According to r2SCAN+U, CuFe2V3O12 (P-1) has an energy above hull of 48 meV/atom and a density of 3.71 g/cm³.

At the r2SCAN+rVV10 level, Cs2MnSnS4 (Fddd) shows an energy above hull of 18 meV/atom, a cohesive energy of 3.73 eV/atom, a density of 3.67 g/cm³ and a formation energy with spin-orbit coupling of -1.129 eV/atom.

According to r2SCAN+U+rVV10, ludlockite PbFe4As10O22 has an energy above hull of 0.0 meV/atom, a density of 4.66 g/cm³ and a formation energy with spin-orbit coupling of -1.444 eV/atom. In experiments on it, the density is 4.4 g/cm³ (ludlockite, measured specific gravity).

At the r2SCAN+rVV10 level, Cs2TlPaS4 (P2/m) shows an energy above hull of 11 meV/atom, a cohesive energy of 4.38 eV/atom, a density of 5.39 g/cm³ and a formation energy with spin-orbit coupling of -1.480 eV/atom.

At the r2SCAN+U level, Sr2Pb2YCu3O8 (Pmna) shows an energy above hull of 8 meV/atom, a density of 7.19 g/cm³ and a formation energy with spin-orbit coupling of -1.963 eV/atom.

At the r²SCAN level, LiPu2S3 (Immm) shows an energy above hull of 34 meV/atom, a cohesive energy of 4.82 eV/atom and a density of 7.29 g/cm³.

According to r²SCAN, PrP5 (P21/m) (remark: 4f levels left out) has an energy above hull of 0.0 meV/atom and a density of 3.73 g/cm³.

According to r2SCAN+rVV10, C10H12O3N2 (P1) has an energy above hull of 319 meV/atom, a cohesive energy of 4.71 eV/atom and a density of 1.31 g/cm³.

According to r2SCAN+rVV10, BaCuAs (P213) has an energy above hull of 57 meV/atom, a cohesive energy of 4.00 eV/atom and a density of 6.19 g/cm³.

At the r2SCAN+rVV10 level, Cs2KUSe4 (P2/m) shows an energy above hull of 20 meV/atom, a cohesive energy of 3.89 eV/atom, a density of 5.05 g/cm³ and a formation energy with spin-orbit coupling of -1.486 eV/atom.

According to r²SCAN, KH2PO4 (P-1) has an energy above hull of 7 meV/atom, a cohesive energy of 4.49 eV/atom and a density of 2.33 g/cm³. Experiment gives KH2PO4 (I-42d) a density of 2.34 g/cm³ (single crystal, at 273 or 293 K).

At the r2SCAN+rVV10 level, Sr4SbSe2Cl (I4/mmm) shows an energy above hull of 52 meV/atom, a cohesive energy of 4.27 eV/atom, a density of 4.32 g/cm³ and a formation energy with spin-orbit coupling of -2.113 eV/atom.

At the r2SCAN+rVV10 level, BaErCuTe2Se (Cmcm) (remark: 4f levels left out) shows an energy above hull of 0.0 meV/atom, a density of 6.88 g/cm³ and a formation energy with spin-orbit coupling of -1.586 eV/atom.

According to r²SCAN, Cs4CaHg3F12 (Im-3m) has an energy above hull of 0.0 meV/atom, a cohesive energy of 3.42 eV/atom, a density of 6.10 g/cm³ and a formation energy with spin-orbit coupling of -2.578 eV/atom.

At the r²SCAN level, BaCaPa2O7 (I-4m2) shows an energy above hull of 98 meV/atom, a cohesive energy of 6.97 eV/atom, a density of 6.43 g/cm³ and a formation energy with spin-orbit coupling of -3.650 eV/atom.

According to r2SCAN+rVV10, Tl6Br3ClF2 (C2/m) has an energy above hull of 63 meV/atom, a cohesive energy of 3.05 eV/atom, a density of 7.29 g/cm³ and a formation energy with spin-orbit coupling of -1.160 eV/atom.

According to r2SCAN+rVV10, Sr2ZnBiAs (Cmc21) has an energy above hull of 3 meV/atom, a cohesive energy of 3.24 eV/atom, a density of 5.71 g/cm³ and a formation energy with spin-orbit coupling of -0.993 eV/atom.

At the r²SCAN level, RbTlGa2F8 (I-4) shows an energy above hull of 74 meV/atom, a cohesive energy of 4.05 eV/atom, a density of 4.62 g/cm³ and a formation energy with spin-orbit coupling of -2.738 eV/atom.

According to r2SCAN+rVV10, Li2TlLaBr6 (R3) has an energy above hull of 69 meV/atom, a cohesive energy of 3.62 eV/atom, a density of 4.74 g/cm³ and a formation energy with spin-orbit coupling of -1.728 eV/atom.

According to r2SCAN+rVV10, Ga2BiP (I-42d) has an energy above hull of 57 meV/atom, a cohesive energy of 3.24 eV/atom, a density of 6.30 g/cm³ and a formation energy with spin-orbit coupling of -0.181 eV/atom.

According to r2SCAN+rVV10, NaCd4SbP2 (R-3m) has an energy above hull of 12 meV/atom, a cohesive energy of 2.27 eV/atom, a density of 5.61 g/cm³ and a formation energy with spin-orbit coupling of -0.227 eV/atom.

At the r2SCAN+U level, Ba2Fe3HP6O22 (P-1) shows an energy above hull of 0.0 meV/atom and a density of 3.74 g/cm³.

At the r2SCAN+rVV10 level, EuUBr6 (C2/c) shows an energy above hull of 11 meV/atom, a cohesive energy of 4.03 eV/atom, a density of 4.88 g/cm³ and a formation energy with spin-orbit coupling of -1.866 eV/atom.

At the r2SCAN+rVV10 level, La5Np2S12 (C2/m) shows an energy above hull of 143 meV/atom, a cohesive energy of 5.75 eV/atom, a density of 4.95 g/cm³ and a formation energy with spin-orbit coupling of -2.182 eV/atom.

According to r2SCAN+U, CuFe2H2As2O10 (P-1) has an energy above hull of 86 meV/atom and a density of 4.31 g/cm³.

According to r2SCAN+rVV10, Lu2S2BrCl (Pmm2) has an energy above hull of 1 meV/atom, a cohesive energy of 5.37 eV/atom and a density of 5.58 g/cm³.

At the r2SCAN+rVV10 level, C12H24CoN18O10 (P-1) shows an energy above hull of 145 meV/atom, a cohesive energy of 4.56 eV/atom and a density of 1.71 g/cm³.

At the r²SCAN level, LaLuO3 (R-3c) shows an energy above hull of 45 meV/atom, a cohesive energy of 7.09 eV/atom and a density of 8.15 g/cm³.

According to r2SCAN+rVV10, NaLi2VSe4 (I-42m) has an energy above hull of 62 meV/atom, a cohesive energy of 3.56 eV/atom and a density of 3.40 g/cm³.

According to r²SCAN, PrSeF (P4/nmm) (remark: 4f levels left out) has an energy above hull of 0.0 meV/atom and a density of 6.62 g/cm³.

According to r2SCAN+U, MoO(PO4) (Pnma) has an energy above hull of 8 meV/atom and a density of 3.83 g/cm³. Experiment gives MoO(PO4) (P4/n) a density of 4.06 g/cm³ (single crystal, directly measured density).

At the r2SCAN+rVV10 level, NaCdIrCl6 (P-31c) shows an energy above hull of 13 meV/atom, a cohesive energy of 3.28 eV/atom, a density of 4.26 g/cm³ and a formation energy with spin-orbit coupling of -1.288 eV/atom.